First-principles data

r2SCAN meta-GGA predicts that La₂TiIr₄Si₃ (P-4m2) (remark: metallic, and in good metals electrons carry most of the heat) has a bulk over shear modulus of 2.51, a longitudinal sound speed of 4.88 km/s, a transverse sound speed of 2.49 km/s, a mean sound speed of 2.79 km/s, a Debye temperature of 317 K and a minimum lattice thermal conductivity of 0.80 W/(m K).

r2SCAN meta-GGA gives La₂Ti₃O₉ (P6₃/m) a theoretical least direct gap of 4.42 eV.

SCAN gives ScRhIn₅ (P4/mmm) (+1% uniaxial strain parallel to [100]) a density of states within about 0.2 eV of the Fermi level of 0.298 states/eV per atom.

r2SCAN meta-GGA gives MgHgS₂ (Pna2₁) a shear modulus of 17.4 GPa, a Young's modulus of 47.6 GPa, a Poisson ratio of 0.37, a density of 4.95 g/cm³, a hydrostatic bulk modulus of 58.8 GPa and a universal anisotropy index of 0.20.

r2SCAN+rVV10 and r2SCAN gives defect chalcopyrite cadmium gallium telluride (I-4) a strongest Raman line of 103 cm-1, a strongest Raman line percent of area of 52, a strongest Raman line efficiency of 10000 ×10⁻⁹ per cm per sr, a total Raman efficiency of 19000 ×10⁻⁹ per cm per sr and a mean electronic permittivity of 8.70.

PBEsol+DMFT gives Hf₂TiSnC₄ (P3m1) a largest lasting moment of a d shell in the paramagnet of 0.000 μB and a largest instantaneous moment of a d shell of 1.469 μB.

r2SCAN+U predicts that Cs3PuO4(OH)2·H2O (P21/c) has an energy above hull of 0.0 meV/atom and a density of 5.10 g/cm³.

r2SCAN+rVV10 gives Fm-3m Fe3Si(110) on Pnma Sb2S3(100) (remark: this method failed a lab check: work of separation) a work of separation of 1.91 J/m².

r2SCAN meta-GGA predicts that La₅AcN₆ (C2/m) has a nearest neighbours (La–N) of 2.60 Å and a nearest neighbours (Ac–N) of 2.72 Å.

r2SCAN+rVV10 shifted to the HSE06 gap predicts that CdZn2Te3 (Cc) has a refractive index at long wavelengths of 2.72, an electronic permittivity of 7.40, a refractive index at 589 nm of 3.09, a birefringence at long wavelengths of 0.011, a birefringence at 589 nm of 0.018 and an onset of direct absorption at 1 per μm of 2.05 eV.

r2SCAN meta-GGA gives Zr₄MnN₂ (Cmcm) a Neel temperature of 514 K, a mean field temperature of 649 K, a magnon bandwidth of 184 meV, a fastest magnon speed of 84 km/s and a slowest magnon speed of 42 km/s.

r2SCAN meta-GGA predicts that Zr2CoPt9 (P4/mmm) has a formation energy of -0.78 eV/atom.

r2SCAN meta-GGA gives Y₂Rh₃PtGe₄ (P-4m2) a field gradient Vzz (Y) of 3.16 ×10²¹ V/m² and a field gradient's asymmetry (Y) of 0.09.

r2SCAN meta-GGA predicts that Zr₆MoBi₂ (P-62m) has a reflectance (450 nm) of 48 %, a reflectance (550 nm) of 51 %, a reflectance (633 nm) of 54 % and a reflectance (650 nm) of 55 %.

r2SCAN+rVV10 gives a-GeAsSe (atomic ratio Ge:As:Se = 11:23:66) (remark: a learned potential made the glass; this method failed its lab check; its conductivities tend to be low) a Allen-Feldman thermal conductivity at 300 K of 0.142 W/(m K) and a thermal diffusivity at 300 K of 0.108 mm²/s.

r2SCAN meta-GGA predicts that Y₄AuGe₈ (Pmm2) has an interband ε2 (0.5 eV) of 53, an interband ε2 (0.75 eV) of 39, an interband ε2 (1 eV) of 34, an interband ε2 (1.25 eV) of 30, an interband ε2 (1.5 eV) of 29 and an interband ε2 (2 eV) of 21.